According to r2SCAN+rVV10, harmonic, at constant volume, V7SbO20 (P4/n) has a harmonic heat capacity at 298 K by r2SCAN of 504 J/(mol K). According to r2SCAN+rVV10, harmonic, at constant volume, Y2Sn3Sb (I41/amd) has a harmonic heat capacity at 298 K by r2SCAN of 145.2 J/(mol K).